DFT results

At the r2SCAN level, Na2SeS (space group P63mc) (-0.8% biaxial strain in the (10-10) plane) shows a V/N of 23.2 Å³/atom.

According to HSE06, ordered Hg$_{0.8}$Zn$_{0.2}$Te (space group #160) has a calculated minimum direct energy gap of 0.23 eV and a calculated E$_{g}$ (with SOC) of 0.00 eV.

According to r2SCAN, Na2InO2F (space group Pmmn) has a splitting of the top two valence bands of 0.03 eV.

At the r2SCAN with HSE06 band edges level, a vacancy on the O sublattice in lithium ditungstate (space group #2) (site multiplicity 2, Wyckoff letter i, coordinates 0.08, 0.71, 0.87) shows a transition level ε(+2/+1) measured from the VBM of 3.29 eV, a transition level ε(+2/+1) measured down from the CBM of 1.82 eV, a transition level ε(+1/0) measured from the VBM of 4.34 eV and a transition level ε(+1/0) measured down from the CBM of 0.77 eV.

At the r2SCAN level, VFeB$_{3}$ (space group #63) shows an imaginary part of the interband dielectric function at 0.5 eV of 35, an imaginary part of the interband dielectric function at 0.75 eV of 32, an imaginary part of the interband dielectric function at 1 eV of 38, an imaginary part of the interband dielectric function at 1.25 eV of 36, an imaginary part of the interband dielectric function at 1.5 eV of 31 and an imaginary part of the interband dielectric function at 2 eV of 24.

According to r2SCAN+rVV10 with HSE06 band edges, the PrSF(001) (P4/nmm)/Si(110) (Fd$\bar{3}$m) interface, lattice match 4 (remark: 4f levels left out) has an E$_{v}$(film) - E$_{v}$(substrate) of -1.68 eV and an E$_{c}$(film) - E$_{c}$(substrate) of -0.717 eV.

At the r2SCAN level, a (102)-oriented Ga$_{2}$SiS surface (space group #122) shows a surface formation energy of 0.82 J/m^2.

According to r2SCAN, SrIrCoSi$_{2}$ (space group #119) has a calculated energy band gap of 0.00 eV.

According to r2SCAN, La$_{11}$Cu$_{4}$Zn$_{9}$ (space group #65) has a DOS at E$_{F}$ of 0.82 per eV per atom.

According to r2SCAN+U, Rb$_{2}$CuZnF$_{6}$ (space group #47) has a Cu quadrupolar coupling constant C$_{Q}$ (absolute value) of 181 MHz, a highest-frequency Cu NQR line of 91.2 MHz, a V$_{zz}$(Zn) of -2.03 ×10²¹ V/m², a Zn quadrupolar asymmetry parameter η$_{Q}$ of 0.03, a Zn quadrupolar coupling constant C$_{Q}$ (absolute value) of 5.98 MHz and a highest-frequency Zn NQR line of 1.79 MHz.

According to anisotropic Eliashberg theory in r2SCAN, Sc$_{3}$Ni$_{2}$ (space group #139) has an anisotropic Eliashberg T$_{c}$ (r2SCAN) of 0.2 K.

According to r2SCAN+rVV10, a TaO$_{2}$(110) (P4$_{2}$/mnm)/Ag$_{5}$SbS$_{4}$(110) (Cmc2$_{1}$) junction (remark: this method failed a lab check: work of separation) has an interfacial work of separation of 0.649 J/m^2.

According to r2SCAN+rVV10, La$_{4}$PNSe$_{2}$ (space group #10) has a per-atom electron population of the occupied La(5d) states of 1.8, a DOS-weighted average of E − E$_{F}$ over occupied La 5d states of -2.77 eV, a per-atom electron population of the occupied La(4f) states of 0.2, a DOS-weighted average of E − E$_{F}$ over occupied La 4f states of -2.38 eV, a per-atom electron population of the occupied P(3p) states of 3.7 and a DOS-weighted average of E − E$_{F}$ over occupied P 3p states of -2.57 eV.

According to r2SCAN+rVV10, Ca$_{3}$Au$_{2}$Sb$_{2}$ (space group #12) (remark: metallic, and in good metals electrons carry most of the heat) has a Pugh's ratio B/G of 1.99, a longitudinal speed of sound of 3.64 km/s, a shear wave velocity of 2.00 km/s, a Debye velocity of 2.22 km/s, a θ$_{D}$ of 223 K and a minimum lattice thermal conductivity of 0.48 W/mK.

At the r2SCAN level, ScAlTe3 (space group Ama2) (remark: signs depend on the cell's orientation) shows a nonlinear optical coefficient d$_{33}$ of -30.2 pm/V, a nonlinear optical coefficient d$_{31}$ of 17.8 pm/V and a nonlinear optical coefficient d$_{32}$ of -0.12 pm/V.

At the r2SCAN level, AgCrZrS$_{4}$ (space group #10) shows a splitting between the top valence band and the next same-spin band of 0.00 eV.

According to r2SCAN, Ba3Ir4Ge16 (space group I4/mmm) has a plasma frequency ω$_{p}$ of 2.75 eV, a v$_{F}$,rms of 3.51 ×10⁵ m/s, a ρλ of 24.9 ×10⁻¹⁶ Ω m², a ħω_p,min of 2.44 eV, a ħω_p (max) of 2.89 eV and a product of bulk resistivity and mean free path (ρ$_{0λ}$) along the optimal axis of 22.4 ×10⁻¹⁶ Ω m².

At the r2SCAN+rVV10 with HSE06 band edges level, a Rb-on-Y antisite defect in RbYS$_{2}$ (space group #166) (at the chemical potential limit most favorable to the defect) (remark: further charges may be stable) shows a formation energy E$_{f}$ of the defect with charge -1 for a Fermi level at the top of the valence band of 3.59 eV and a formation energy E$_{f}$ of the defect with charge -2 for a Fermi level at the top of the valence band of 4.67 eV.

At the r2SCAN level, a (11$\bar{1}$)-oriented Hf$_{5}$S$_{8}$ surface (space group #12) (2 S termination above 2 Hf) shows a surface formation energy of 0.50 J/m^2.

According to r2SCAN, La$_{3}$Cu$_{2}$Al$_{2}$ (space group #71) has an Al quadrupolar coupling constant C$_{Q}$ (absolute value) of 9.24 MHz and a highest-frequency Al NQR line of 2.76 MHz.

According to r2SCAN, BaRhZn$_{2}$ (space group #63) has a reflectivity for light of wavelength 450 nm of 53 %, a reflectivity for light of wavelength 550 nm of 57 %, a reflectivity for light of wavelength 633 nm of 55 % and a reflectivity for light of wavelength 650 nm of 55 %.

According to r2SCAN, TaRhGa (space group #189) has a Fermi-level DOS projected onto Ta 5d orbitals (per eV per Ta atom) of 0.64, a Fermi-level DOS projected onto Rh 4d orbitals (per eV per Rh atom) of 0.46, a Fermi-level DOS projected onto Ga 4s orbitals (per eV per Ga atom) of 0.012 and a Fermi-level DOS projected onto Ga 4p orbitals (per eV per Ga atom) of 0.27.

According to r2SCAN, Ti3GeCN (space group P-3m1) has a per-atom electron population of the occupied Ti(3d) states of 2.7, a DOS-weighted average of E − E$_{F}$ over occupied Ti 3d states of -3.07 eV, a per-atom electron population of the occupied Ge(4s) states of 1.5, a DOS-weighted average of E − E$_{F}$ over occupied Ge 4s states of -8.92 eV, a per-atom electron population of the occupied Ge(4p) states of 2.9 and a DOS-weighted average of E − E$_{F}$ over occupied Ge 4p states of -3.46 eV.

At the PBEsol level, Ga$_{2}$Al$_{4}$N$_{3}$As$_{3}$ (space group #156) shows an elastic constant C$_{33}$ of 209.4 GPa, an elastic constant C$_{44}$ of 37.47 GPa, a ν$_{H}$ of 0.327, a longitudinal wave speed c$_{L}$ in a polycrystal of 5.856 km/s, a polycrystalline shear wave velocity of 2.969 km/s and an elastic-constant Debye temperature T$_{D}$ of 390.7 K.

At the r2SCAN level, Zr$_{4}$Pd$_{3}$Au (space group #6) shows a shortest Zr–Pd bond length of 2.78 angstrom and a shortest Zr–Au bond length of 2.84 angstrom.

According to r2SCAN, La2AgZn5 (space group Cmcm) has an unscreened free-carrier plasma energy ħω_p of 3.15 eV, a lowest bare plasma energy over all polarisations of 2.22 eV, a first (lowest) plasmon energy of 12.03 eV, a localized surface plasmon resonance quality factor −ε$_{1}$/ε$_{2}$ at 633 nm of 0.40, an α$_{s}$ (opaque sample) of 35 % and a visible transmittance T$_{vis}$ at a film thickness of 10 nm of 27 %.

According to HSE06 + SOC, CaMg5Bi4 (space group P-3m1) has an undoped a-axis Seebeck coefficient at 300 K of -166 μV/K, an undoped a-axis Seebeck coefficient at 600 K of -148 μV/K, an undoped a-axis Seebeck coefficient at 900 K of -131 μV/K, a Seebeck tensor component S$_{cc}$ at 300 K without doping of 51 μV/K, a Seebeck tensor component S$_{cc}$ at 600 K without doping of 59 μV/K and a Seebeck tensor component S$_{cc}$ at 900 K without doping of 60 μV/K.

At the r2SCAN+U level, CoCrV4O12 (space group P1) shows a C45 of -3.4 GPa, a C46 of -2.7 GPa and a C56 of -2.0 GPa.

At the r2SCAN+rVV10 and r2SCAN level, AgAlP$_{2}$Se$_{6}$ (space group #5) shows a maximum longitudinal piezoelectric modulus e of 0.18 C/m2, a maximum longitudinal piezoelectric strain constant of 3.0 pC/N, a largest shear component of the piezoelectric strain tensor of 6.1 pC/N, an unsigned hydrostatic piezo coefficient d$_{h}$ of 0.4 pC/N, a maximum longitudinal piezoelectric voltage coefficient g$_{33}$* of 23.3 mV m/N and a (k_t²)_max of 0.3 %.

According to r2SCAN, Ti3NbC2 (space group R-3m) has a reflectivity for light of wavelength 450 nm of 44 %, a reflectivity for light of wavelength 550 nm of 49 %, a reflectivity for light of wavelength 633 nm of 52 % and a reflectivity for light of wavelength 650 nm of 53 %.

At the r2SCAN level, Y$_{2}$Co$_{4}$Ge$_{3}$P (space group #99) shows a Bader volume averaged over Y sites of 14.6 Å³, a Bader volume averaged over Co sites of 13.0 Å³, a Bader volume averaged over Ge sites of 17.6 Å³ and a Bader volume averaged over P sites of 17.1 Å³.

At the r2SCAN level, Li3PTeSe3 (space group Cm) (+1.5% biaxial strain in the (100) plane, other dimensions held) (remark: without LO-TO splitting) shows a highest optical phonon frequency at Γ of 418 cm^-1.